Calculated properties

tetragonal La2CoRuGe2 (P-4m2); r2SCAN meta-GGA; avg. spin mag. moment per Co integration sphere 0.28 μB
hexagonal Sc6FeAs2 (P-62m); r2SCAN meta-GGA; avg. spin mag. moment per Fe integration sphere 2.25 μB
orthorhombic CoSeI (Pmmn); r2SCAN meta-GGA; avg. spin mag. moment per Co integration sphere 0.23 μB
NiV2S5 (Cmcm); r2SCAN meta-GGA; avg. spin mag. moment per V integration sphere 0.22 μB